{"formula": "orthorhombic Zn2SSe", "sg": "Pmc21, orthorhombic", "xc": "PBEsol", "conventional cell volume [Å³]": 165.9, "number of atoms in the cell": 8}
{"formula": "cubic YTa26C27 (yttrium tantalum carbide)", "sg": "Fm-3m, cubic", "xc": "r²SCAN", "unit cell volume [Å³]": 2426, "number of atoms in the cell": 216}